Calculated properties

DFT-r2SCAN predicts that GaSn2 in C2/m, no. 12 has a reflectance (450 nm) of 84 %, a reflectance (550 nm) of 83 %, a reflectance (633 nm) of 81 % and a reflectance (650 nm) of 81 %.

r2SCAN+U predicts that the random-alloy phase of Ti0.75V0.25O2 in Pmma, no. 51 has a mixing energy of 9.5 meV/atom, an interaction parameter of 0.153 eV per shared site, a net spin moment of 0.08 μB/atom, a density of 4.33 g/cm³ and a volume above Vegard's law of 0.1 %.

r2SCAN+rVV10 with HSE06 band edges predicts that single-layer SnSe supported on NiAl(110) (remark: this method failed a lab check: a barrier's change between two contacts, against spectra) has an electron barrier of 0.804 eV and a hole barrier of 0.741 eV.

r2SCAN+rVV10 gives a bilayer with W0.75Mo0.25Te2 on top of PbI2 a binding energy of 11.6 meV/Å², a spacing of 3.87 Å and an interface dipole of 0.0229 eV.